Computed values

## monoclinic BiS₂ [C2/m]
G0W0 from r2SCAN (with r2SCAN's spin-orbit coupling added) results
calculated energy difference between the lowest direct and fundamental quasiparticle gaps (G₀W₀ including spin–orbit coupling): 0.07 eV